[r2SCAN] BeTe (R3m): total magnetic moment per formula unit = 0.00 μB
[r2SCAN] niobium bismuth nitride (Nb3Bi2N) (I4/mmm, No. 139): total magnetic moment per formula unit = 0.00 μB